## TaLuO4 (P4/nbm, No. 125)
r2SCAN meta-GGA results
cell volume: 139.9 Å³
number of formula units Z: 2

## AlYLaCd (F-43m, No. 216)
MS1 results
unit cell volume (Z = 4): 431.6 Å³

## SnGaCa2N3 (P2_1/m, No. 11)
r2SCAN meta-GGA results
volume of the conventional unit cell (14 atoms): 218.5 Å³

## Sn4Ni4TiHf3 (P-43m, No. 215)
PET-OMAD-S (machine-learned potential) results
unit cell volume (12 atoms): 216.3 Å³

## SrWON2 (Cc)
rev-vdW-DF2 results
cell volume V (Z = 4): 258.2 Å³

## ZrHf2ScC4 (R-3m, No. 166)
r2SCAN meta-GGA results
volume of the unit cell (hexagonal axes, Z = 3): 305.0 Å³

## Ti2Y2O7 (P2_1/c, No. 14)
r2SCAN meta-GGA results
conventional cell volume: 318.3 Å³
number of atoms in the cell: 22

## Cu5Ag3 (Cmmm, No. 65)
r2SCAN meta-GGA results
cell volume (Z = 2): 219.1 Å³
volume per atom: 13.69 Å³

## Ru4GeSi (P-6m2, No. 187)
DFT (PBEsol) results
volume of the unit cell: 80.32 Å³
number of formula units Z: 1

## CdS (P6_3/mmc, No. 194)
DFT (PBE) results
unit cell volume: 84.05 Å³
number of formula units Z: 2
volume per atom: 21.01 Å³

## Au4Mn (I4/m, No. 87)
r²SCAN+rVV10 results
volume of the unit cell (10 atoms): 167.5 Å³
volume per atom: 16.75 Å³

## HgCd3S4 (P-43m, No. 215)
DFT (PBEsol) results
remark: doubtful
unit-cell volume: 199.9 Å³
number of formula units Z: 1
volume per atom: 24.98 Å³

## AlGa3N4 (P3m1, No. 156)
PET-MAD-S 1.6 (machine-learned potential) results
unit cell volume: 89.10 Å³
number of formula units Z: 1

## Ge5S3Te2 (I4/mmm, No. 139)
DFT-LDA results
conventional cell volume: 430.1 Å³
number of formula units Z: 2

## AlNd2O3N (I4mm, No. 107)
DFT (PBE) results
unit cell volume (14 atoms): 176.1 Å³

## In3P2As (I-4m2, No. 119)
GFN1-xTB (tight binding) results
cell volume V: 324.6 Å³
number of atoms in the cell: 12

## Hf2TaFe4Ge4 (Immm)
DFT (PBEsol) results
cell volume V: 313.4 Å³
number of atoms in the cell: 22
volume per atom: 14.25 Å³

## CoCu3 (Immm, No. 71)
r2SCAN meta-GGA results
cell volume: 92.39 Å³
number of atoms in the cell: 8

## Li3AsI (P63/mmc)
r²SCAN+rVV10 results
volume of the unit cell (10 atoms): 244.9 Å³

## Al3NP2 (C222, No. 21)
MACE-MPA-0 (machine-learned potential) results
unit cell volume (Z = 4): 399.4 Å³

## TaFrCl6 (F-43m, No. 216)
HSEsol results
cell volume (Z = 4): 1139 Å³
volume per atom: 35.58 Å³

## ZnHg2Cd2S5 (R3m, No. 160)
r²SCAN+D4 results
volume of the conventional unit cell (hexagonal axes, 30 atoms): 724.7 Å³

## LaLi3Sb2 (P-3m1, No. 164)
r2SCAN meta-GGA results
unit cell volume: 139.4 Å³
number of atoms in the cell: 6

## AlNi4Lu (F-43m, No. 216)
PET-OMat-S (machine-learned potential) results
cell volume V (24 atoms): 320.1 Å³